1. PdZn/Ge(110) Schottky contact: r2SCAN with HSE06 band edges (remark: this method failed its lab check) electron barrier 0.53 eV, hole barrier 0.12 eV
2. TaB2(10-12)/AgCd2GaS4(100): r2SCAN+rVV10 with HSE06 band edges (remark: this method failed a lab check: a barrier's change between two metals on one substrate) electron barrier 0.443 eV, hole barrier 1.78 eV
3. NiSb(10-10)/AlP(110), lattice match 4: r2SCAN+rVV10 with HSE06 band edges (remark: this method failed a lab check: a barrier's change between two metals on one substrate) electron barrier 0.814 eV, hole barrier 1.45 eV
4. Ru/InAs(001) Schottky contact: r2SCAN with HSE06 band edges (remark: this method failed a lab check: a barrier's change between two contacts on one III–V crystal; this method failed a lab check: a barrier's change between two nitrides or other such compounds on Si or Ge) electron barrier -0.328 eV, hole barrier 0.577 eV
5. In(110)/rhombohedral InSe(0001): r2SCAN+rVV10 with HSE06 band edges (remark: this method failed a lab check: a barrier's change between two metals on one substrate) electron barrier -0.16 eV, hole barrier 1.28 eV
6. Au(111)/RbIO3(11-20): r2SCAN+rVV10 with HSE06 band edges (remark: this method failed a lab check: a barrier's change between two metals on one substrate) electron barrier 1.26 eV, hole barrier 2.33 eV
7. Ru2Si/SiGe(110) Schottky contact: r2SCAN with HSE06 band edges electron barrier 0.855 eV, hole barrier 0.179 eV
8. TiCu2Al on N-terminated diamond(111): r2SCAN with HSE06 band edges (remark: this method failed its lab check) electron barrier 3.27 eV, hole barrier 2.03 eV
9. YSi(010)/TiS2(0001): r2SCAN+rVV10 with HSE06 band edges (remark: this method failed a lab check: a barrier's change between two metals on one substrate) electron barrier 0.25 eV, hole barrier 0.37 eV
10. Fe(111)/BAs(111)A, lattice match 3: r2SCAN+rVV10 with HSE06 band edges (remark: this method failed a lab check: a barrier's change between two metals on one substrate) electron barrier 0.946 eV, hole barrier 0.809 eV
11. B in place of Si at the interface of PtSi(110) on Si(111), 1.3×10¹⁴ per cm²: r2SCAN (remark: an idealized interface; this method failed its lab check) electron barrier 0.72 eV, hole barrier 0.05 eV
12. 4H-SiC covered by a-Si0.7Ta0.3O1.84N0.2: r2SCAN with hybrid band edges (remark: a learned potential made the glass; this method failed a lab check: barrier for electrons) electron barrier 1.71 eV
13. Os/CdTe(001) Schottky contact: r2SCAN with HSE06 band edges (remark: this method failed a lab check: a barrier's change between two contacts on one III–V crystal; this method failed a lab check: a barrier's change between two nitrides or other such compounds on Si or Ge) electron barrier 0.53 eV, hole barrier 0.72 eV
14. FePt(001)/monoclinic Ga2O3(100): r2SCAN+rVV10 with HSE06 band edges (remark: this method failed a lab check: a barrier's change between two metals on one substrate) electron barrier 0.03 eV, hole barrier 4.13 eV
15. GaN covered by a-Al0.5Ba0.5O1.07N0.12: r2SCAN with hybrid band edges (remark: a learned potential made the glass; this method failed a lab check: barrier for electrons) electron barrier 1.57 eV
16. GaN covered by a-Al0.5Ca0.5O0.76N0.33: r2SCAN with hybrid band edges (remark: a learned potential made the glass; this method failed a lab check: barrier for electrons) electron barrier 1.554 eV